Calculated properties

We ran r²SCAN with HSE06 band edges on interstitial H in Ag2SiSe3 (P21/c) (in the growth that favours it most) and found that its formation energy for EF in the middle of the band gap is 1.40 eV.
We ran r²SCAN with HSE06 band edges on interstitial H in LaBiO4 (C2/c) (in equilibrium with the phases into which the crystal would decompose) (remark: further charges may be stable) and found that its formation energy for EF in the middle of the band gap is -0.49 eV.
We ran r²SCAN with HSE06 band edges on Zn vacancy in chalcopyrite ZnGeP2 (I-42d) (in the growth that favours it most) (remark: further charges may be stable) and found that its formation energy for EF in the middle of the band gap is 1.40 eV.
When tungsten replacing molybdenum (WMo) in MoS2 (P63/mmc) (at the defect's most favorable μ limit) is calculated with r²SCAN+rVV10 with HSE06 band edges (remark: further charges may be stable; The perfect crystal gains by a distortion that a defect or a carrier set off in another calculation, so it is probably unstable at 0 K, and these numbers are for the undistorted form), the formation energy for EF in the middle of the band gap is 0.16 eV.
When interstitial H in Zn4Te3Se (P-43m) (in the growth that favours it most) is calculated with r²SCAN+rVV10 with HSE06 band edges, the formation energy for EF in the middle of the band gap is 2.12 eV.
We ran r²SCAN+rVV10 with HSE06 band edges on a cadmium-site vacancy (VCd) in hexagonal CdTe (at the defect's most favorable μ limit) (remark: further charges may be stable) and found that its formation energy for EF in the middle of the band gap is 1.10 eV.
When hydrogen in an interstitial position (H_i) in Pt2Ba5O9 (P321) (at the defect's most favorable μ limit) is calculated with r²SCAN with HSE06 band edges, the formation energy for EF in the middle of the band gap is 1.14 eV.
When lithium replacing zinc (LiZn) in chalcopyrite-type SnZnSb2 (at the defect's most favorable μ limit) is calculated with r²SCAN+rVV10 with HSE06 band edges, the formation energy for EF in the middle of the band gap is 0.43 eV.